LiSbS₂ (C2/c) by HSE06 hybrid DFT → calculated least direct gap 1.02 eV, density 3.73 g/cm³